When NdClF2 [R-3m] is calculated with Boltzmann equation in r2SCAN+rVV10, the fractional contribution of intermode tunnelling to κph at T = 300 K from the phonon Boltzmann equation in r2SCAN is 15.37 %, the lattice thermal conductivity anisotropy ratio κ_max/κ_min at 300 K (BTE, r2SCAN) is 2.43, the vdW-corrected r2SCAN phonon thermal conductivity κph in the direction of poorest heat conduction at 300 K is 1.13 W m⁻¹ K⁻¹, the mean fractional phonon linewidth ⟨Γ/ω⟩ at T = 300 K from vdW-corrected r²SCAN is 7.4 % and the average lattice thermal conductivity at 300 K from the Boltzmann transport equation with r2SCAN is 2.20 W m⁻¹ K⁻¹. We ran Boltzmann equation in r2SCAN on ordered PtSe0.5S0.5 [P-4m2] and found that its fractional contribution of intermode tunnelling to κph at T = 300 K from the phonon Boltzmann equation in r2SCAN is 0.05 %, its lattice thermal conductivity anisotropy ratio κ_max/κ_min at 300 K (BTE, r2SCAN) is 1.18, its κ_lat along the lowest-conductivity axis (T = 300 K, BTE, r²SCAN) is 43.54 W m⁻¹ K⁻¹, its average frequency-normalised phonon broadening at 300 K at the r2SCAN level is 0.3 % and its average lattice thermal conductivity at 300 K from the Boltzmann transport equation with r2SCAN is 48.88 W m⁻¹ K⁻¹.